Calculated properties

Within rVV10, SnZnSeTe in P3m1 is found to have a unit cell volume of 245.4 Å³ and a number of atoms in the cell of 8.

Zn₄Pb₂S₅Se in R3m was studied in DFT (r2SCAN), where its cell volume (hexagonal axes) equals 877.8 Å³ and its number of atoms in the cell equals 36.

CuK₂P in Cmcm was studied in DFT-LDA, where its conventional cell volume (Z = 4) equals 380.4 Å³.

Within DFT (PBE), HfTe₂O₆ in P2₁/c is found to have a unit cell volume of 344.7 Å³, a number of atoms in the cell of 18 and a volume per atom of 19.15 Å³.

Within r2SCAN+rVV10, La₅CaSb₆ in C2/m is found to have a conventional cell volume of 828.5 Å³, a number of atoms in the cell of 24 and a volume per atom of 34.52 Å³.

In₂LiNaO₄ in I4̄ was studied in DFT (PBEsol), where its volume of the conventional unit cell equals 229.5 Å³, its number of atoms in the cell equals 16 and its volume per atom equals 14.34 Å³.

Cd₂SSe in R3̄m was studied in DFT (PBE), where its unit cell volume (hexagonal axes) equals 266.6 Å³ and its number of formula units Z equals 3.

Ba3SrIr2O9 in P-3m1 was studied in MACE-MPA-0 (machine-learned potential), where its cell volume equals 249.3 Å³ and its number of atoms in the cell equals 15.

BiSbTe3 in R3m was studied in PET-MAD-S 1.6+D3(BJ) (machine-learned potential), where its volume of the unit cell (hexagonal axes) equals 508.8 Å³ and its number of atoms in the cell equals 15.

RuMgO₃ in R3̄ was studied in SevenNet-l3i5 (machine-learned potential), where its volume of the unit cell (hexagonal axes) equals 324.6 Å³, its number of atoms in the cell equals 30 and its volume per atom equals 10.82 Å³.

Within DFT (r2SCAN), ZrNiPtIn in F-43m is found to have a cell volume V (Z = 4) of 269.9 Å³.

Within DFT (r2SCAN), Sr3Au6Zn3Al2Ga in F222 is found to have a unit cell volume of 1290 Å³, a number of formula units Z of 4 and a volume per atom of 21.50 Å³.